Crystal	Space group	System	Functional	Remark	Result
Ca2Pd3O8	C2/m	-	DFT-r2SCAN	-	C$_{11}$ 182 GPa; C$_{12}$ 82.6 GPa; C$_{13}$ 93.3 GPa; C$_{22}$ 220 GPa; C$_{23}$ 104 GPa; C$_{33}$ 206 GPa
NbAu$_{2}$ (11-20)/ZrOS (110) junction	-	-	r2SCAN+rVV10	-	shortest interatomic distance across the interface 2.09 Å; interface dipole potential step ΔV 0.59 eV
W2MoCr	Fm-3m	on the lattice of V2MoCr	PBEsol+SOC	-	electronic density of states near the Fermi level (within about 0.2 eV) 0.449 states/eV per atom; maximum atom-resolved spin moment 0.000 μB
CaNiVO(PO$_{4}$)$_{2}$	No. 62	-	r2SCAN+U	-	average Bader volume per Ca atom 12.4 Å³; average Bader volume per Ni atom 8.8 Å³; average Bader volume per V atom 7.1 Å³; average Bader volume per P atom 2.8 Å³; average Bader volume per O atom 14.7 Å³
BiB$_{4}$O$_{6}$(OH)$_{3}$	No. 2	-	r2SCAN+rVV10	-	theoretical bandgap 4.91 eV
KCuHfF7	Cmcm	-	r2SCAN+U	-	theoretical min. direct gap 3.25 eV; theoretical band gap including spin-orbit coupling 3.25 eV
rhombohedral BaTiO3	R3m	La on Ti's site	DFT-HSE06	further charges may be stable	(0/−1) charge transition level above the VBM 0.55 eV; (0/−1) charge transition level below the CBM 3.65 eV
AgInTeS$_{4}$	No. 74	-	HSE06 + SOC	-	electrical conductivity per relaxation time σ/τ of the undoped material at 600 K 0.00023 ×10¹⁸ per Ω m s; electrical conductivity per relaxation time σ/τ of the undoped material at 900 K 0.016 ×10¹⁸ per Ω m s
BaF$_{2}$ (110)/TiPtSn (110) heterojunction	-	-	r2SCAN+rVV10 with HSE06 band edges	-	hole barrier from BaF$_{2}$ into TiPtSn -4.88 eV; electron barrier from TiPtSn into BaF$_{2}$ 2.75 eV
4H-SiC	No. 186	-	DFT-r2SCAN	signs depend on the cell's orientation	r$_{51}$^el 0.52 pm/V; r$_{13}$^el 0.54 pm/V; r$_{33}$^el -0.77 pm/V
HfPt2Al3	Pmc21	-	DFT-r2SCAN	-	formation enthalpy -0.95 eV per atom
Ba3ScIrO6	R-3c	-	DFT-r2SCAN	-	shear modulus 55.5 GPa; tensile modulus 144 GPa; Poisson ratio (ν) 0.29; ρ 7.28 g cm⁻³; bulk modulus of elasticity 116 GPa; universal anisotropy index A^U 0.31
BaNi$_{2}$N$_{4}$	No. 65	-	DFT-r2SCAN	-	density of states at the Fermi energy 0.19 per eV per atom
TaCoIr	No. 194	-	DFT-r2SCAN	-	EFG V$_{zz}$ (Ta) 15.0 ×10²¹ V/m²; asymmetry parameter η of the Ta EFG tensor 0.00; abs(C$_{Q}$) for Ta 1148 MHz; highest ν$_{NQR}$(Ta) 246 MHz; EFG V$_{zz}$ (Co) 7.20 ×10²¹ V/m²; asymmetry parameter η of the Co EFG tensor 0.00
LaMgPd$_{2}$Al	No. 129	-	DFT-r2SCAN	-	La 5d PDOS at E$_{F}$ (states/eV/La atom) 1.05; La 4f PDOS at E$_{F}$ (states/eV/La atom) 0.10; Pd 4d PDOS at E$_{F}$ (states/eV/Pd atom) 0.19; Al 3p PDOS at E$_{F}$ (states/eV/Al atom) 0.62
Cu$_{3}$GeBr$_{2}$F$_{6}$	No. 12	-	r2SCAN+U	-	saturation magnetization 0.064 T; Fermi-level spin polarization -99 %